Simulation summary

With r²SCAN+rVV10 with HSE06 band edges, we obtain for the P_In defect in cubic InP (F4̄3m) (in the growth that favours it most) a formation energy (EF = Eg/2) of 1.65 eV.
With r²SCAN with HSE06 band edges, we obtain for the F_O defect in Aurivillius-phase SrBi₂Ta₂O₉ (Cmc2₁) (site 4a at 0 0.21 0.48, in the growth that favours it most) (remark: further charges may be stable) a formation energy (EF = Eg/2) of -0.61 eV.